Simulation summary

PBEsol predicts that Sr$_2$ZnAl$_6$ (C2/m, no. 12) has an electronic DOS in a window of about ±0.2 eV centered on the Fermi energy of 0.372 states/eV per atom, a G$_H$ of 34.90 GPa, a VRH-averaged elastic modulus E of 86.56 GPa, a polycrystalline Poisson's ratio ν (Hill average) of 0.240, a longitudinal wave velocity of the polycrystalline aggregate of 5.388 km/s and a polycrystalline transverse sound velocity of 3.152 km/s. r²SCAN gives Pt$_5$Li (P4/mmm, no. 123) (constrained to the Pt$_5$Cu lattice) an electronic DOS in a window of about ±0.2 eV centered on the Fermi energy of 1.269 states/eV per atom, a G$_H$ of 55.80 GPa, a VRH-averaged elastic modulus E of 146.7 GPa, an elastic modulus C$_{11}$ of 313.2 GPa, an elastic modulus C$_{12}$ of 101.5 GPa and an elastic modulus C$_{13}$ of 109.1 GPa. PBEsol gives TiCo$_2$As$_2$ (P$\bar{3}$m1, no. 164) an electronic DOS in a window of about ±0.2 eV centered on the Fermi energy of 0.815 states/eV per atom. SCAN gives AgCuBi (I4/mmm, no. 139) an electronic DOS in a window of about ±0.2 eV centered on the Fermi energy of 0.420 states/eV per atom. r²SCAN gives Ca2NiPdIn4 (Amm2) an electronic DOS in a window of about ±0.2 eV centered on the Fermi energy of 0.394 states/eV per atom. rev-vdW-DF2 gives PbSiC2 (Pmm2) (at 2 GPa) an electronic DOS in a window of about ±0.2 eV centered on the Fermi energy of 0.340 states/eV per atom. HSE06 predicts that 1T-PdSe2 (P-3m1) (+1% uniaxial strain along [1-100]) has an electronic DOS in a window of about ±0.2 eV centered on the Fermi energy of 0.294 states/eV per atom, a Fermi-surface average of v$_F$ of 5.036 10⁵ m/s, an energy relative to the unstrained structure of 0.636 meV per atom and a stress along the uniaxial loading direction (positive for tension) of 0.931 GPa. r²SCAN predicts that Ni$_2$Cu$_3$ (Immm, no. 71) (under biaxial strain of -1% in the (100) plane) has an electronic DOS in a window of about ±0.2 eV centered on the Fermi energy of 0.871 states/eV per atom and a highest spin moment of any atom of 0.479 μ_B. mBEEF predicts that anti-ThCr2Si2-type La$_2$BiO$_2$ (applied [001]–[100] shear of +1.12%) has an electronic DOS in a window of about ±0.2 eV centered on the Fermi energy of 0.153 states/eV per atom. HISS predicts that Mo$_2$W$_5$ (R$\bar{3}$m, no. 166) (constrained to the Ti$_2$W$_5$ lattice) has an electronic DOS in a window of about ±0.2 eV centered on the Fermi energy of 0.301 states/eV per atom. HSE06 gives TaZrMn$_4$ (F$\bar{4}$3m, no. 216) an electronic DOS in a window of about ±0.2 eV centered on the Fermi energy of 0.274 states/eV per atom, a degree of spin polarisation around E$_F$ of 62.04 % and a highest spin moment of any atom of 3.780 μ_B. r²SCAN predicts that MgZrPdAg (F$\bar{4}$3m, no. 216) has an electronic DOS in a window of about ±0.2 eV centered on the Fermi energy of 0.735 states/eV per atom and a Fermi-surface average of v$_F$ of 4.272 10⁵ m/s. LDA predicts that ZrTiNSe (R3m) (on the lattice of ZrTiCSe) has an electronic DOS in a window of about ±0.2 eV centered on the Fermi energy of 0.562 states/eV per atom and a Fermi-surface average of v$_F$ of 3.999 10⁵ m/s. WC predicts that Se (Pm-3m) has an electronic DOS in a window of about ±0.2 eV centered on the Fermi energy of 0.502 states/eV per atom and a Fermi-surface average of v$_F$ of 15.76 10⁵ m/s. r2SCAN+rVV10 gives ZrTi$_2$V$_2$N$_5$ (110) (I4/mmm, no. 139) (6.4 Å slab) an electronic DOS in a window of about ±0.2 eV centered on the Fermi energy of 0.313 states/eV per atom and a highest spin moment of any atom of 1.523 μ_B. PBEsol predicts that Y$_6$PdIn$_2$ (P$\bar{6}$2m, no. 189) (applied [1$\bar{1}$00]–[11$\bar{2}$0] shear of +1.2%) has an electronic DOS in a window of about ±0.2 eV centered on the Fermi energy of 1.480 states/eV per atom, an energy relative to the unstrained structure of 0.294 meV per atom and a σ$_{shear}$ of 0.296 GPa. HSEsol+SOC predicts that HfNbV$_2$C$_4$ (P2/m, no. 10) (constrained to the HfNbTi$_2$C$_4$ lattice) has an electronic DOS in a window of about ±0.2 eV centered on the Fermi energy of 0.377 states/eV per atom. r²SCAN predicts that Mo$_4$Al$_3$Pt (Cmm2, no. 35) has an electronic DOS in a window of about ±0.2 eV centered on the Fermi energy of 0.605 states/eV per atom. r²SCAN gives Pd$_5$AuSn$_4$ (Immm, no. 71) an electronic DOS in a window of about ±0.2 eV centered on the Fermi energy of 0.359 states/eV per atom. LDA gives AuLi$_2$S$_2$ (I4/mmm, no. 139) an electronic DOS in a window of about ±0.2 eV centered on the Fermi energy of 0.374 states/eV per atom. rSCAN gives TiBiS2 (P-6m2) an electronic DOS in a window of about ±0.2 eV centered on the Fermi energy of 0.295 states/eV per atom, a Fermi-surface average of v$_F$ of 7.120 10⁵ m/s, a degree of spin polarisation around E$_F$ of 2.31 % and a highest spin moment of any atom of 0.689 μ_B. LDA gives CuAuSn (I4/mmm) an electronic DOS in a window of about ±0.2 eV centered on the Fermi energy of 0.285 states/eV per atom. PBEsol predicts that AuBi (Cmmm, no. 65) (constrained to the AuIn lattice) has an electronic DOS in a window of about ±0.2 eV centered on the Fermi energy of 0.381 states/eV per atom and a Fermi-surface average of v$_F$ of 12.16 10⁵ m/s. LDA (VWN) gives LuPb$_2$ (100) (I4/mmm, no. 139) (11.5 Å slab) an electronic DOS in a window of about ±0.2 eV centered on the Fermi energy of 0.904 states/eV per atom.